DFT results

According to PBEsol, PtPdSi2 (Pmn21) has a conventional cell volume of 117.6 Å³, a number of formula units Z of 2 and a volume per atom of 14.70 Å³.
At the HSE06 level, BaSrTiRuO6 (#216) shows a cell volume V of 489.3 Å³, a number of atoms in the cell of 40 and a volume per atom of 12.23 Å³.
According to HSE06, Zr3TiN (#221) has a unit-cell volume of 90.15 Å³ and a number of atoms in the cell of 5.
At the PBEsol level, Ga4P3Bi (#215) shows a unit cell volume (8 atoms) of 181.2 Å³ and a volume per atom of 22.64 Å³.
According to r2SCAN, HgZnSSe (#160) has a conventional cell volume (hexagonal axes) of 290.4 Å³ and a number of atoms in the cell of 12.
At the r2SCAN level, TlCdICl2 (#62) shows a unit cell volume of 608.6 Å³ and a number of atoms in the cell of 20.
According to SevenNet-l3i5 (machine-learned potential), yttrium orthotantalate (#31) has a unit cell volume of 269.0 Å³ and a number of atoms in the cell of 12.
According to r2SCAN+rVV10, La7PCl12 (R-3) has a unit cell volume (hexagonal axes) of 1879 Å³ and a number of atoms in the cell of 60.
At the MEAM (force field) level, MgAl3 (#194) shows a unit cell volume (8 atoms) of 145.9 Å³ and a volume per atom of 18.23 Å³.
According to PBE, boron nitride (#225) has a unit-cell volume of 43.22 Å³ and a number of formula units Z of 4.
At the rev-vdW-DF2 level, tetradymite-type Sb2Te2Se (#166) shows a volume of the conventional unit cell (hexagonal axes) of 464.5 Å³ and a number of formula units Z of 3.
At the HSE06 level, Ti2NbCu (#225) shows a unit cell volume (16 atoms) of 248.6 Å³.
According to r2SCAN+D3(BJ)-ATM, Sr2InGa3O8 (#166) has a volume of the conventional unit cell (hexagonal axes) of 548.2 Å³ and a number of formula units Z of 3.
At the rev-vdW-DF2 level, Ge2As2Te5 (#164) shows a volume of the unit cell (9 atoms) of 248.5 Å³.
At the r2SCAN level, Sc3Ga2 (#71) shows a conventional cell volume (10 atoms) of 206.8 Å³.
According to PBEsol, ZrCu2Si (P63/mmc) has a unit cell volume (8 atoms) of 114.9 Å³.
At the PET-MAD-S 1.6 (machine-learned potential) level, SnGe3 (#160) shows a unit cell volume (hexagonal axes) of 313.5 Å³ and a number of formula units Z of 3.
According to BLYP, disodium sulfite (#147) has a cell volume (12 atoms) of 169.8 Å³.
At the r2SCAN level, Ca2Cu2O5 (#33) shows a unit-cell volume of 462.6 Å³ and a number of atoms in the cell of 36.
According to PBEsol, Mg2PdGa (#194) has a volume of the unit cell of 141.8 Å³, a number of atoms in the cell of 8 and a volume per atom of 17.73 Å³.
According to HSE06+D3, CCl3F3Si (#12) has a unit cell volume of 702.9 Å³, a number of atoms in the cell of 32 and a volume per atom of 21.97 Å³.
According to r2SCAN, K2NaScF6 (I4/m) has a cell volume V (20 atoms) of 298.8 Å³.
At the PBEsol level, VHfS4 (#82) shows a cell volume V of 290.6 Å³ and a number of atoms in the cell of 12.
According to r2SCAN, AgZn2Al (Pmmn) has a unit cell volume of 123.0 Å³ and a number of formula units Z of 2.
At the PBEsol level, Cr3RuAl4 (P4/mmm) shows a volume of the conventional unit cell (Z = 1) of 108.2 Å³.
According to r2SCAN+U, Pb7Fe7F34 (#2) has a unit cell volume (48 atoms) of 684.0 Å³ and a volume per atom of 14.25 Å³.
At the revPBE+D3 level, Mg6S3Te2Se (#157) shows a volume of the conventional unit cell of 316.0 Å³ and a number of formula units Z of 1.
According to AM05, Cs2PdSe8 (#142) has a cell volume V of 3076 Å³ and a number of atoms in the cell of 88.
According to SevenNet-0 (machine-learned potential), C15 YNi2 has a cell volume V (Z = 8) of 370.3 Å³ and a volume per atom of 15.43 Å³.
At the HSE06 level, Ga8AsP7 (#216) shows a cell volume of 1324 Å³ and a number of formula units Z of 4.
According to vdW-DF3-opt1, PdTa2O6 (P42/mnm) has a unit cell volume (18 atoms) of 215.4 Å³ and a volume per atom of 11.97 Å³.
At the PBEsol level, antiperovskite Sr3SnO (#221) shows a volume of the unit cell of 132.0 Å³ and a number of formula units Z of 1.